DFT results

* Cd₄AsI₅ [P3m1]: r2SCAN+rVV10 net moment 0.00 μB per atom
* Sr₂Pt₇AlP₃ [I4̄m2]: DFT (r2SCAN) colour CIELAB (L*) 77, colour CIELAB (a*) 1, colour CIELAB (b*) 6, colour CIELAB (C*) 6
* ZrNb₄Ru₅ [P4/mmm]: DFT (r2SCAN) unscreened plasma energy of free electrons 4.91 eV, least unscreened plasma energy over polarisations 4.06 eV, lowest plasmon 11.10 eV, sunlight absorbed by an opaque piece 39 %, daylight through a 10 nm film 15 %, width of hyperbolic range 0.00 eV
* Pd₃W deposited on ZrO₂: r2SCAN with HSE06 band edges (remark: a learned potential made the glass; doubtful) hole barrier 3.352 eV
* GeSF₂ [Pnna]: r2SCAN+rVV10 elastic constant (C44) 18.3 GPa, elastic constant (C55) 4.6 GPa, elastic constant (C66) 12.3 GPa
* amorphous Zn56Sn24Ga20 oxide: r2SCAN+rVV10 (remark: a learned potential made the glass) electronic dielectric constant 4.07, static dielectric constant 13.5
* HfAgAuZn [F4̄3m]: DFT (r2SCAN) states at the Fermi level per eV per atom of its element (Hf 5d) 0.85, states at the Fermi level per eV per atom of its element (Ag 4d) 0.067, states at the Fermi level per eV per atom of its element (Au 5d) 0.078, states at the Fermi level per eV per atom of its element (Zn 3d) 0.007
* delafossite InCuO₂: GW (G0W0@PBEsol) calculated band gap 1.44 eV